DFT results

Within GGA-PBEsol, InZr₂N in Cmcm, #63 is found to have a unit-cell volume of 268.5 Å³, a number of formula units Z of 4 and a volume per atom of 16.78 Å³. WPtRu in P4/nmm was studied in PET-OMat-S (machine-learned potential), where its unit-cell volume (Z = 2) equals 91.15 Å³. Within MACE-MPA-0 (machine-learned potential), Cu₅Ag in Amm2, #38 is found to have a unit-cell volume of 157.6 Å³, a number of atoms in the cell of 12 and a volume per atom of 13.14 Å³. Within r²SCAN, NaBa3Ru2O9 in P63/mmc is found to have a unit-cell volume (30 atoms) of 431.4 Å³. GaBe₂CuS₄ in I4̄2m, #121 was studied in r²SCAN, where its unit-cell volume (16 atoms) equals 262.9 Å³. Within r²SCAN, InPt₇Si₂ in I4/mmm, #139 is found to have a unit-cell volume of 315.0 Å³, a number of atoms in the cell of 20 and a volume per atom of 15.75 Å³. ZrNH in F4̄3m, #216 was studied in r²SCAN, where its unit-cell volume (12 atoms) equals 125.5 Å³. Within r²SCAN, Cu₅Pd₃ in Cmmm, #65 is found to have a unit-cell volume of 205.8 Å³ and a number of formula units Z of 2.